Simulation summary

We ran r2SCAN on SrZnO2 (space group Pnma) and found that its volume of the conventional unit cell is 220.0 Å³ and its number of atoms in the cell is 16.
When Al$_3$GaF$_{12}$ (space group Im$\bar{3}$m, no. 229) is calculated with PBEsol, the cell volume is 398.3 Å³, the number of formula units Z is 2 and the volume per atom is 12.45 Å³.
We ran HSE06 on LiCaAlF$_6$ (space group P312, no. 149) and found that its volume of the unit cell (Z = 1) is 102.1 Å³ and its volume per atom is 11.35 Å³.
When PbLu$_2$F$_8$ (space group C2/m, no. 12) is calculated with r2SCAN, the unit-cell volume is 284.7 Å³ and the number of atoms in the cell is 22.